MnSnI4 [C2/m] by r2SCAN+U+rVV10 => n(Mn 3d) per atom summed over filled states 5.2, Mn 3d-band center vs. VBM (occupied states) -4.63 eV, n(Sn 5s) per atom summed over filled states 2.0, Sn 5s-band center vs. VBM (occupied states) -5.65 eV, n(Sn 5p) per atom summed over filled states 1.7, n(I 5p) per atom summed over filled states 5.4
C4H6N7NaO2 [P21/c] by r2SCAN+rVV10 => n(C 2p) per atom summed over filled states 2.4, C 2p-band center vs. VBM (occupied states) -5.66 eV, n(O 2p) per atom summed over filled states 4.9, O 2p-band center vs. VBM (occupied states) -3.43 eV, n(N 2p) per atom summed over filled states 3.3, N 2p-band center vs. VBM (occupied states) -3.84 eV
Ba2LaBiO6 [C2/m] by r2SCAN => n(Ba 5p) per atom summed over filled states 5.9, Ba 5p-band center vs. VBM (occupied states) -10.60 eV, n(La 5d) per atom summed over filled states 1.3, La 5d-band center vs. VBM (occupied states) -1.91 eV, n(La 4f) per atom summed over filled states 0.3, La 4f-band center vs. VBM (occupied states) -0.94 eV
RhPd5In6 [Cmmm] by r2SCAN => n(Rh 4d) per atom summed over filled states 8.5, rhodium 4d band centre (filled states only, Fermi level at zero) -2.23 eV, n(Pd 4d) per atom summed over filled states 9.4, palladium 4d band centre (filled states only, Fermi level at zero) -3.36 eV, n(In 5s) per atom summed over filled states 1.0, indium 5s band centre (filled states only, Fermi level at zero) -6.85 eV
La3Zn4Ge2 [C2/m] by r2SCAN => n(La 5d) per atom summed over filled states 2.4, lanthanum 5d band centre (filled states only, Fermi level at zero) -1.88 eV, n(La 4f) per atom summed over filled states 0.2, lanthanum 4f band centre (filled states only, Fermi level at zero) -1.42 eV, n(Zn 3d) per atom summed over filled states 9.9, zinc 3d band centre (filled states only, Fermi level at zero) -7.27 eV
YPS [Pnma] by r2SCAN => n(Y 4d) per atom summed over filled states 1.9, n(P 3p) per atom summed over filled states 3.5, n(S 3p) per atom summed over filled states 4.7, sulfur 3p band centre (filled states only, Fermi level at zero) -3.05 eV
Ir2PdAl3 [P4/mmm] by r2SCAN => n(Ir 5d) per atom summed over filled states 8.2, iridium 5d band centre (filled states only, Fermi level at zero) -3.72 eV, n(Pd 4d) per atom summed over filled states 9.4, palladium 4d band centre (filled states only, Fermi level at zero) -4.10 eV, n(Al 3p) per atom summed over filled states 2.1, aluminum 3p band centre (filled states only, Fermi level at zero) -5.03 eV
V3Mo [Fm-3m] by r2SCAN => n(V 3d) per atom summed over filled states 3.9, vanadium 3d band centre (filled states only, Fermi level at zero) -1.47 eV, n(Mo 4d) per atom summed over filled states 5.5, molybdenum 4d band centre (filled states only, Fermi level at zero) -2.19 eV
Rb2Mg2TeO6 [C2/m] by r2SCAN => n(O 2p) per atom summed over filled states 5.2, O 2p-band center vs. VBM (occupied states) -1.75 eV
RbThTe2Cl [P2_1/m] by r2SCAN+rVV10 => n(Rb 4p) per atom summed over filled states 6.0, Rb 4p-band center vs. VBM (occupied states) -10.43 eV, n(Th 6d) per atom summed over filled states 2.3, n(Th 5f) per atom summed over filled states 0.6, Th 5f-band center vs. VBM (occupied states) -0.97 eV, n(Te 5s) per atom summed over filled states 1.7
ScTi5Zn6 [C2/m] by r2SCAN => n(Sc 3d) per atom summed over filled states 2.3, scandium 3d band centre (filled states only, Fermi level at zero) -1.74 eV, n(Ti 3d) per atom summed over filled states 3.2, titanium 3d band centre (filled states only, Fermi level at zero) -1.45 eV, n(Zn 3d) per atom summed over filled states 9.9, zinc 3d band centre (filled states only, Fermi level at zero) -7.33 eV
Ba3AlSi2 [P2_1/c] by r2SCAN => n(Ba 5p) per atom summed over filled states 6.0, Ba 5p-band center vs. VBM (occupied states) -13.93 eV, n(Al 3p) per atom summed over filled states 2.4, Al 3p-band center vs. VBM (occupied states) -2.84 eV, n(Si 3p) per atom summed over filled states 4.0, Si 3p-band center vs. VBM (occupied states) -1.18 eV
CaBi4Cu3O12 [Im-3] by r2SCAN+U => n(O 2p) per atom summed over filled states 5.0, oxygen 2p band centre (filled states only, Fermi level at zero) -3.75 eV
Ba6RhN2Br3 [C2/m] by r2SCAN+rVV10 => n(Ba 5p) per atom summed over filled states 6.0, Ba 5p-band center vs. VBM (occupied states) -12.65 eV, n(Rh 4d) per atom summed over filled states 9.1, Rh 4d-band center vs. VBM (occupied states) -0.82 eV, n(N 2p) per atom summed over filled states 4.7, N 2p-band center vs. VBM (occupied states) -0.47 eV
IrPt2Sn4 [R-3m] by r2SCAN => n(Sn 5p) per atom summed over filled states 2.5, tin 5p band centre (filled states only, Fermi level at zero) -3.89 eV
UCuSb2 [P21/m] by r2SCAN => n(U 6d) per atom summed over filled states 2.7, n(U 5f) per atom summed over filled states 3.1, uranium 5f band centre (filled states only, Fermi level at zero) -0.60 eV, n(Cu 3d) per atom summed over filled states 9.7, copper 3d band centre (filled states only, Fermi level at zero) -3.36 eV, n(Sb 5s) per atom summed over filled states 1.5
CsRb2InBi2 [Ibam] by r2SCAN+rVV10 => n(Cs 5p) per atom summed over filled states 6.0, Cs 5p-band center vs. VBM (occupied states) -9.92 eV, n(Rb 4p) per atom summed over filled states 6.0, Rb 4p-band center vs. VBM (occupied states) -12.21 eV, n(In 5s) per atom summed over filled states 1.2, In 5s-band center vs. VBM (occupied states) -4.92 eV
La2AuIn7 [P4mm] by r2SCAN => n(In 5s) per atom summed over filled states 1.1, indium 5s band centre (filled states only, Fermi level at zero) -6.19 eV, n(In 5p) per atom summed over filled states 2.1, indium 5p band centre (filled states only, Fermi level at zero) -3.45 eV
HfZrBi4 [I422] by r2SCAN+rVV10 => n(Hf 5d) per atom summed over filled states 3.1, hafnium 5d band centre (filled states only, Fermi level at zero) -2.18 eV, n(Zr 4d) per atom summed over filled states 3.2, zirconium 4d band centre (filled states only, Fermi level at zero) -2.03 eV, n(Bi 6s) per atom summed over filled states 1.7, bismuth 6s band centre (filled states only, Fermi level at zero) -11.15 eV
Fe2P2O7·2H2O [P2_1/c] by r2SCAN+U => n(Fe 3d) per atom summed over filled states 6.2, Fe 3d-band center vs. VBM (occupied states) -3.29 eV, n(H 1s) per atom summed over filled states 0.3, H 1s-band center vs. VBM (occupied states) -8.79 eV, n(P 3p) per atom summed over filled states 1.1, P 3p-band center vs. VBM (occupied states) -7.21 eV
CoPdRhS4 [Imma] by r2SCAN => n(Co 3d) per atom summed over filled states 7.7, cobalt 3d band centre (filled states only, Fermi level at zero) -1.96 eV, n(Pd 4d) per atom summed over filled states 8.9, palladium 4d band centre (filled states only, Fermi level at zero) -3.01 eV, n(Rh 4d) per atom summed over filled states 7.8, rhodium 4d band centre (filled states only, Fermi level at zero) -3.00 eV
Cs3Mg2PuBr9 [P-3m1] by r2SCAN+U => n(Br 4p) per atom summed over filled states 5.6, Br 4p-band center vs. VBM (occupied states) -5.03 eV
Tl6Ge2O7 [P-3] by r2SCAN => n(Tl 6s) per atom summed over filled states 1.7, Tl 6s-band center vs. VBM (occupied states) -3.79 eV, n(Tl 6p) per atom summed over filled states 0.7, Tl 6p-band center vs. VBM (occupied states) -2.71 eV, n(Ge 4s) per atom summed over filled states 0.5, Ge 4s-band center vs. VBM (occupied states) -7.57 eV
YScMgGa [F-43m] by r2SCAN => n(Ga 4p) per atom summed over filled states 2.9, gallium 4p band centre (filled states only, Fermi level at zero) -2.11 eV